DFT results

| crystal | space group | system | functional | result |
|---|---|---|---|---|
| MgCdMnTe3 | P3m1 | - | r²SCAN+rVV10 | mean Bader charge (Mg) 1.60 e; mean Bader charge (Cd) 0.60 e; mean Bader charge (Mn) 0.99 e; mean Bader charge (Te) -1.06 e |
| Zr₈Sn(101) surface | I4/mmm | terminated by half a layer of Zr over 3 Zr and, on the other side, terminated by half a layer of Zr over Zr₂Sn | r2SCAN | mean surface energy 1.76 J/m²; mean tensile surface stress averaged over directions 1.4 N/m |
| WMo₂SSe₅ | Cm | - | r²SCAN+rVV10 | hole mass (harmonic mean over directions) 0.857 m_e |
| InGa₃P₂Sb₂ | Cmm2 | under uniaxial strain of +1.5% in the [100] direction | B3PW91 | calculated band gap 0.85 eV |